Computed values

[DFT-r2SCAN] Mg2Co2Ga3 [C2/m], -2% biaxial strain in the (001) plane: longest distance from Ga to its first shell of neighbours = 3.091 Å, strain normal to the (001) plane = 1.865 %
[DFT-HSE06] GaInSc3N5 [Imm2, No. 44]: longest distance from Ga to its first shell of neighbours = 2.260 Å